Simulation summary

At the GGA-PBEsol level, AlLa2CaO (P4/mmm) shows a density of states within about 0.2 eV of the Fermi energy of 0.514 states/eV per atom, a polycrystalline shear modulus in the Voigt-Reuss-Hill approximation of 41.20 GPa, an E_VRH of 102.7 GPa, an elastic stiffness constant C11 of 139.3 GPa, an elastic stiffness constant C12 of 32.24 GPa and an elastic stiffness constant C13 of 40.98 GPa.

According to r2SCAN with HSE06 band edges, Li vacancy in LiPrO2 (P21/c) (remark: further charges may be stable) has an emission FWHM at 300 K for electron capture in charge state 0 of 0.61 eV.

At the r²SCAN level, Cu2BeSnSe4 (I-4) shows a vibrational frequency with the highest IR intensity of 456 cm-1, an intensity of the strongest IR band of 796 km/mol, an infrared intensity sum of 1785 km/mol and a highest LO frequency of the IR-active modes of 467 cm-1.

At the HSE level, AlCuAg2O4 (P2/m) shows an optical dielectric constant of 7.51, a refractive index of 2.74, a linear birefringence of 0.321, a reflectivity below the band gap of 0.217 and an electronic polarizability of 14.8 Å³ per formula unit.

According to r2SCAN with spin–orbit coupling, mobile electrons in CdOHCl (P63mc) has a maximum PF/τ at 300 K of 2.4 ×10¹⁰ W/(m K² s), a maximum PF/τ at 600 K of 6.5 ×10¹⁰ W/(m K² s) and a maximum PF/τ at 900 K of 12 ×10¹⁰ W/(m K² s).

At the HSE level, KClF6 (R-3m) (+0.8% isotropic strain within the (11-20) plane) shows an atomic volume of 16.0 Å³ per atom.

According to HSE, CaAl2As2O7 (R32) has a calculated bandgap of 5.54 eV.

According to r2SCAN+rVV10, Ga2K2Se3 (C2/m) has an atomic volume of 27.5 Å³ per atom.

At the r²SCAN level, the (0001) RhFeTi2Sb2 surface (R3m) (Ti termination above Rh) shows a work function Φ of 3.56 eV.

At the r²SCAN level, TaRbSi3O9 (P-6c2) shows a splitting of the top two valence bands of 0.04 eV.

According to DD-r2SCANH with spin-orbit coupling, CsZn4B3O9 (P2/c) has a calculated bandgap of 6.82 eV.

According to PET-OMAD-S (machine-learned potential), TaVSi2As2 (P4mm) (+2.4% biaxial strain in the (110) plane) has a strain-induced change in total energy of 19.24 meV per atom and a mean in-plane stress (negative in compression) of 8.108 GPa.